Calculated properties

With r2SCAN+rVV10, we obtain for C9H9BN6O3 (space group P63/m) an electric field gradient (EFG) Vzz at boron nuclei of 2.49 ×10²¹ V/m², a quadrupole asymmetry parameter for boron of 0.00, an absolute value of eQV_zz/h at the boron nucleus of 2.44 MHz, a highest nuclear quadrupole resonance frequency of boron of 1.22 MHz, an electric field gradient (EFG) Vzz at oxygen nuclei of 9.90 ×10²¹ V/m² and a quadrupole asymmetry parameter for oxygen of 0.31.
With DFT (r2SCAN), we obtain for ZrPd3Ge2 (space group Pmc21) an electric field gradient (EFG) Vzz at zirconium nuclei of -1.93 ×10²¹ V/m², a quadrupole asymmetry parameter for zirconium of 0.94, an absolute value of eQV_zz/h at the zirconium nucleus of 8.23 MHz and a highest nuclear quadrupole resonance frequency of zirconium of 2.20 MHz.